DFT results

Within DFT (PBE), CsCaNi₄As₄ (P4/mmm, tetragonal) is found to have a volume of the conventional unit cell (10 atoms) of 202.2 Å³.
Within r2SCAN+rVV10, Ba2ScGaTe5 (Cmc21) is found to have a unit cell volume of 1232 Å³, a number of formula units Z of 4 and a volume per atom of 34.23 Å³.
zirconium(IV) selenide (I4₁/amd, tetragonal) was studied in GFN1-xTB (tight binding), where its volume of the unit cell equals 311.3 Å³ and its number of formula units Z equals 4.
Rb₃AuO₂ (R-3c, rhombohedral) was studied in SevenNet-0 (machine-learned potential), where its volume of the conventional unit cell (hexagonal axes, Z = 6) equals 956.5 Å³.